DFT results

With r²SCAN, we obtain for the (Zn_In–Ga_In) defect complex in bixbyite In2O3 (Ia-3, No. 206) (remark: the host may rearrange around Ga_In–Zn_In(+1)) a transition level above valence band (+1/0) of 0.06 eV. With HSE, we obtain for the point defect Ge_Zn in AsGePZn (Cc, No. 9) (remark: further charges may be stable) a transition level above valence band (+2/+1) of 1.04 eV, a transition level below conduction band (+2/+1) of 0.56 eV, a transition level above valence band (+1/0) of 1.25 eV and a transition level below conduction band (+1/0) of 0.36 eV. With r2SCAN+rVV10 with HSE06 band edges, we obtain for the point defect Ti_V in O9Se2V2 (P21/c, No. 14) (4e (0.39, 0.13, 0.63)) a transition level above valence band (0/-1) of 0.99 eV and a transition level below conduction band (0/-1) of 2.31 eV. Calculations on the point defect Li_Mg in ordered Mg0.25Zn0.75S (P-43m, No. 215) with r2SCAN with HSE06 band edges yield a transition level above valence band (0/-1) of 0.58 eV and a transition level below conduction band (0/-1) of 2.99 eV. Calculations on the point defect Mg_Hf in ordered Hf0.5Zr0.5O2 (Pc, No. 7) (ordered alloy structure) with PBE0 yield a transition level above valence band (-1/-2) of 1.46 eV. Calculations on interstitial H in CdZnS2 (P-4m2) with HSE yield a transition level above valence band (+1/-1) of 2.16 eV and a transition level below conduction band (+1/-1) of 0.38 eV. With r2SCAN with HSE06 band edges, we obtain for the point defect Cr_Al in Al3NO3 (R-3m, No. 166) (Wyckoff position 9d at (0.5, 0, 0.5)) (remark: further charges may be stable) a transition level above valence band (+2/+1) of 0.28 eV, a transition level below conduction band (+2/+1) of 5.57 eV, a transition level above valence band (+1/0) of 1.58 eV, a transition level below conduction band (+1/0) of 4.27 eV, a transition level above valence band (0/-1) of 5.18 eV and a transition level below conduction band (0/-1) of 0.67 eV. Calculations on the point defect Zr_Sc in orthorhombic Mo3O12Sc2 with r2SCAN with HSE06 band edges (remark: further charges may be stable) yield a transition level above valence band (+1/0) of 3.95 eV and a transition level below conduction band (+1/0) of 1.19 eV.